Simulation summary

At the r²SCAN level, Pb2ZrTiO6 in P4mm shows a mean linear thermal expansion at 300 K of 3.2 ppm/K, a fully quasi harmonic thermal expansion at 300 K of 3.7 ppm/K, a mean Gruneisen parameter at 300 K of 0.37, a thermal pressure at 300 K of 0.92 MPa/K, a zero point swelling of 0.31 % of volume and a volume at 300 K of 13.85 Å³/atom. According to r²SCAN, LaCrOS₂ in No. 62 has a mean linear thermal expansion at 300 K of 9.8 ppm/K, a mean linear thermal expansion from 300 to 1000 K of 10.6 ppm/K, a fully quasi harmonic thermal expansion at 300 K of 10.3 ppm/K, a mean Gruneisen parameter at 300 K of 1.37, a thermal pressure at 300 K of 2.8 MPa/K and a zero point swelling of 0.55 % of volume.